crystal, space group, system, theory, remark, result
NbBaSbO₆, P3̄1c, "K substituting for Ba (K_Ba), at the allowed chemical potentials that minimize its formation energy", r2SCAN with HSE06 band edges, -, "E_f(q = +1, EF = E_VBM) 1.96 eV; E_f(q = 0, EF = E_VBM) 2.12 eV; E_f(q = -1, EF = E_VBM) 3.09 eV"
AlInN₂, Pmc2₁, "H interstitial (Hᵢ), at the allowed chemical potentials that minimize its formation energy", r2SCAN with HSE06 band edges, -, "E_f(q = +1, EF = E_VBM) -0.38 eV; E_f(q = 0, EF = E_VBM) 2.10 eV; E_f(q = -1, EF = E_VBM) 4.77 eV"
HfI₄, C2/c, "Al substituting for Hf (Al_Hf), at the allowed chemical potentials that minimize its formation energy", r2SCAN+rVV10 with HSE06 band edges, -, "E_f(q = +1, EF = E_VBM) 2.29 eV; E_f(q = 0, EF = E_VBM) 2.45 eV; E_f(q = -1, EF = E_VBM) 3.33 eV"
AlCdSbS, R3m, "Al vacancy defect (v_Al), at the allowed chemical potentials that minimize its formation energy", r2SCAN+rVV10 with HSE06 band edges, further charges may be stable, "E_f(q = +1, EF = E_VBM) 2.86 eV; E_f(q = -1, EF = E_VBM) 3.21 eV; E_f(q = -2, EF = E_VBM) 4.16 eV; E_f(q = -3, EF = E_VBM) 5.59 eV"
Sc₂CdSe₄, Fd3̄m, "F substituting for Se (F_Se), at the allowed chemical potentials that minimize its formation energy", r2SCAN+rVV10 with HSE06 band edges, -, "E_f(q = +1, EF = E_VBM) 0.12 eV; E_f(q = 0, EF = E_VBM) 1.46 eV"
ScY₂N₃, P3̄m1, "Y vacancy defect (v_Y), at the allowed chemical potentials that minimize its formation energy", r2SCAN with HSE06 band edges, -, "E_f(q = +3, EF = E_VBM) 5.07 eV; E_f(q = +2, EF = E_VBM) 5.64 eV; E_f(q = +1, EF = E_VBM) 6.41 eV; E_f(q = -3, EF = E_VBM) 7.32 eV"
AlSrF₅, P2₁/c, "Sm substituting for Sr (Sm_Sr), 4e position (0.18, 0.22, 0.36), grown under conditions most conducive to this defect", r2SCAN with HSE06 band edges, -, "E_f(q = +1, EF = E_VBM) -6.21 eV; E_f(q = 0, EF = E_VBM) 2.42 eV; E_f(q = -1, EF = E_VBM) 12.46 eV"
Al₆C₃N₂, R3̄m, "P substituting for C (P_C), Wyckoff 6c, x = 0, y = 0, z = 0.13, in the chemical potential limit that most favors the defect", r2SCAN with HSE06 band edges, further charges may be stable, "E_f(q = +1, EF = E_VBM) 1.50 eV"